Computed values

Q: What does rMS-RPBEl give for VTiS2Se2 (No. 164) (at the lattice parameters of HfVS2Se2)?
A: The near-Fermi-level density of states (DOS, window half-width ≈ 0.2 eV) is 0.401 states/eV per atom, the spin polarization around the Fermi energy is 60.89 % and the maximum site-projected spin moment is 1.421 μ_B.

Q: What does LDA give for Mo5W3 (P4/mmm) (on the lattice of Ta5W3)?
A: The near-Fermi-level density of states (DOS, window half-width ≈ 0.2 eV) is 0.554 states/eV per atom.